* tetragonal Fe5Co4Pd intermetallic (P4/mmm): DFT (PBEsol) unit cell volume 114.3 Å³, number of formula units Z 1
* orthorhombic NbNBr (Cmmm): PET-OMat-S (machine-learned potential) unit cell volume 213.6 Å³, number of atoms in the cell 12
* tetragonal Li3TcO5 (lithium technetium oxide) (P4/nmm): r2SCAN meta-GGA unit cell volume 199.3 Å³, number of atoms in the cell 18
* monoclinic TiLaSiO5 (C2/c): r2SCAN+U unit cell volume 398.4 Å³, number of formula units Z 4
* cubic ScZr3O (scandium zirconium oxide) (Pm-3m): r2SCAN meta-GGA unit cell volume (5 atoms) 94.20 Å³
* SrGeOSe2 (P212121): r2SCAN+rVV10 unit cell volume (Z = 4) 506.8 Å³
* tetragonal Ti6CBi2 (I4/mmm): MACE-MPA-0 (machine-learned potential) (remark: doubtful: it relaxed to a cell whose proportions differ from the given one's by over 8%) unit cell volume 303.8 Å³, number of formula units Z 2
* TaO(PO4) (P4/n): r2SCAN+rVV10 unit cell volume (Z = 2) 162.7 Å³